r²SCAN+rVV10 run on MgBeSe2 (space group Pmn21, No. 31) finished: net magnetisation = 0.00 μB per formula unit
r²SCAN run on Lu(OH)F2 (space group Pnma, No. 62) finished: net magnetisation = 0.00 μB per formula unit